First-principles data

According to r2SCAN meta-GGA, Sr₂MnIrSi₂ in P4̄m2 has a unit cell volume of 147.1 Å³ and a number of atoms in the cell of 6.